DFT results

AgZrPO5 in C2/c | DFT (r2SCAN) | unit cell volume: 425.7 Å³ | number of formula units Z: 4